{"formula": "Ta8Fe", "sg": "I4/mmm, no. 139", "xc": "r2SCAN", "magnetic moment [Bohr magnetons per atom]": 0.00}